Within r2SCAN, FeTh2Y2C3 (Immm, orthorhombic) is found to have a calculated band gap of 0.00 eV.
Zr10Sn6Sb (P-31m) (no spin) was studied in r2SCAN, where its formation enthalpy equals -0.70 eV atom⁻¹.
gamma titanium monoaluminide (-3% biaxial strain in the (001) plane) was studied in PBEsol, where its min. optical phonon freq. at Γ (imag. as negative) equals 264.6 cm-1.
Within PBE, NpRu2Si2 (I4/mmm) is found to have a crystal density of 9.85 g/cm^3, a signed distance to the hull of all other phases (positive above) of -58 meV atom⁻¹, an atomization energy per atom of 6.16 eV atom⁻¹ and a N(EF) of 0.87 per eV per atom.